Computed values

Au2InAs in Pmn21 / LDA / cell volume: 155.2 Å³ / number of atoms in the cell: 8
ScSnSbTe₄ in Cm / rev-vdW-DF2 / cell volume: 439.6 Å³ / number of formula units Z: 2